C15 YIr2 by DFT (r2SCAN) → unscreened plasma frequency 2.44 eV, r.m.s. Fermi speed 2.80 ×10⁵ m/s, product of electrical resistivity ρ and carrier mean free path λ 26.2 ×10⁻¹⁶ Ω m²
La6InBi (space group P4/mmm) by DFT (r2SCAN) → unscreened plasma frequency 3.35 eV, r.m.s. Fermi speed 3.44 ×10⁵ m/s, product of electrical resistivity ρ and carrier mean free path λ 16.2 ×10⁻¹⁶ Ω m², lowest plasma frequency ωp 3.16 eV, Drude plasma energy (maximum over directions) 3.45 eV, resistivity–mean free path product along the best axis 15.5 ×10⁻¹⁶ Ω m²
AmTa4O11 (space group P6322) by DFT (r2SCAN) → unscreened plasma frequency 0.43 eV, r.m.s. Fermi speed 0.61 ×10⁵ m/s, product of electrical resistivity ρ and carrier mean free path λ 231 ×10⁻¹⁶ Ω m², lowest plasma frequency ωp 0.21 eV, Drude plasma energy (maximum over directions) 0.68 eV, resistivity–mean free path product along the best axis 107 ×10⁻¹⁶ Ω m²
AgMnTe3 (space group R-3) by r2SCAN+rVV10 → unscreened plasma frequency 3.04 eV, r.m.s. Fermi speed 4.24 ×10⁵ m/s, product of electrical resistivity ρ and carrier mean free path λ 24.5 ×10⁻¹⁶ Ω m², lowest plasma frequency ωp 2.86 eV, Drude plasma energy (maximum over directions) 3.37 eV, resistivity–mean free path product along the best axis 21.0 ×10⁻¹⁶ Ω m²
Sc2Pd4CuSn (space group R-3m) by DFT (r2SCAN) → unscreened plasma frequency 4.70 eV, r.m.s. Fermi speed 5.84 ×10⁵ m/s, product of electrical resistivity ρ and carrier mean free path λ 13.5 ×10⁻¹⁶ Ω m², lowest plasma frequency ωp 4.29 eV, Drude plasma energy (maximum over directions) 4.89 eV, resistivity–mean free path product along the best axis 12.5 ×10⁻¹⁶ Ω m²
Zr11Co4Zn9 (space group Cmmm) by DFT (r2SCAN) → unscreened plasma frequency 2.05 eV, r.m.s. Fermi speed 2.30 ×10⁵ m/s, product of electrical resistivity ρ and carrier mean free path λ 30.4 ×10⁻¹⁶ Ω m², lowest plasma frequency ωp 1.30 eV, Drude plasma energy (maximum over directions) 2.89 eV, resistivity–mean free path product along the best axis 17.3 ×10⁻¹⁶ Ω m²
Ca10Si6F (space group I-42m) by DFT (r2SCAN) → unscreened plasma frequency 0.85 eV, r.m.s. Fermi speed 1.09 ×10⁵ m/s, product of electrical resistivity ρ and carrier mean free path λ 83.2 ×10⁻¹⁶ Ω m², lowest plasma frequency ωp 0.82 eV, Drude plasma energy (maximum over directions) 0.87 eV, resistivity–mean free path product along the best axis 80.3 ×10⁻¹⁶ Ω m²
Ti5TaCo4 (space group P4/mmm) by DFT (r2SCAN) → unscreened plasma frequency 3.65 eV, r.m.s. Fermi speed 3.30 ×10⁵ m/s, product of electrical resistivity ρ and carrier mean free path λ 13.4 ×10⁻¹⁶ Ω m², lowest plasma frequency ωp 2.71 eV, Drude plasma energy (maximum over directions) 4.04 eV, resistivity–mean free path product along the best axis 11.2 ×10⁻¹⁶ Ω m²
Mg2CuAuBi2 (space group Pm) by DFT (r2SCAN) → unscreened plasma frequency 2.70 eV, r.m.s. Fermi speed 6.35 ×10⁵ m/s, product of electrical resistivity ρ and carrier mean free path λ 45.0 ×10⁻¹⁶ Ω m², lowest plasma frequency ωp 2.55 eV, Drude plasma energy (maximum over directions) 2.89 eV, resistivity–mean free path product along the best axis 39.3 ×10⁻¹⁶ Ω m²
CaScAuZn (space group P4mm) by DFT (r2SCAN) → unscreened plasma frequency 4.34 eV, r.m.s. Fermi speed 5.21 ×10⁵ m/s, product of electrical resistivity ρ and carrier mean free path λ 14.1 ×10⁻¹⁶ Ω m², lowest plasma frequency ωp 3.30 eV, Drude plasma energy (maximum over directions) 4.77 eV, resistivity–mean free path product along the best axis 12.3 ×10⁻¹⁶ Ω m²
VNiSb (space group P4/nmm) by DFT (r2SCAN) → unscreened plasma frequency 4.71 eV, r.m.s. Fermi speed 5.01 ×10⁵ m/s, product of electrical resistivity ρ and carrier mean free path λ 12.2 ×10⁻¹⁶ Ω m², lowest plasma frequency ωp 2.51 eV, Drude plasma energy (maximum over directions) 5.48 eV, resistivity–mean free path product along the best axis 9.05 ×10⁻¹⁶ Ω m²
ScHfNi2 (space group Amm2) by DFT (r2SCAN) → unscreened plasma frequency 3.99 eV, r.m.s. Fermi speed 4.17 ×10⁵ m/s, product of electrical resistivity ρ and carrier mean free path λ 13.3 ×10⁻¹⁶ Ω m², lowest plasma frequency ωp 3.51 eV, Drude plasma energy (maximum over directions) 4.29 eV, resistivity–mean free path product along the best axis 11.3 ×10⁻¹⁶ Ω m²
CrMn2ZnN (space group P4/mmm) by DFT (r2SCAN) → unscreened plasma frequency 2.02 eV, r.m.s. Fermi speed 3.39 ×10⁵ m/s, product of electrical resistivity ρ and carrier mean free path λ 42.6 ×10⁻¹⁶ Ω m², lowest plasma frequency ωp 1.80 eV, Drude plasma energy (maximum over directions) 2.39 eV, resistivity–mean free path product along the best axis 32.3 ×10⁻¹⁶ Ω m²
VCrFe2 (space group Cmm2) by DFT (r2SCAN) → unscreened plasma frequency 4.07 eV, r.m.s. Fermi speed 3.24 ×10⁵ m/s, product of electrical resistivity ρ and carrier mean free path λ 11.3 ×10⁻¹⁶ Ω m², lowest plasma frequency ωp 1.58 eV, Drude plasma energy (maximum over directions) 5.05 eV, resistivity–mean free path product along the best axis 8.00 ×10⁻¹⁶ Ω m²
UCoB4 (space group Pbam) by DFT (r2SCAN) → unscreened plasma frequency 1.27 eV, r.m.s. Fermi speed 1.31 ×10⁵ m/s, product of electrical resistivity ρ and carrier mean free path λ 42.8 ×10⁻¹⁶ Ω m², lowest plasma frequency ωp 0.84 eV, Drude plasma energy (maximum over directions) 1.56 eV, resistivity–mean free path product along the best axis 26.9 ×10⁻¹⁶ Ω m²
CaNi4Ga4 (space group P42/nmc) by DFT (r2SCAN) → unscreened plasma frequency 4.18 eV, r.m.s. Fermi speed 4.01 ×10⁵ m/s, product of electrical resistivity ρ and carrier mean free path λ 12.5 ×10⁻¹⁶ Ω m², lowest plasma frequency ωp 3.98 eV, Drude plasma energy (maximum over directions) 4.57 eV, resistivity–mean free path product along the best axis 12.3 ×10⁻¹⁶ Ω m²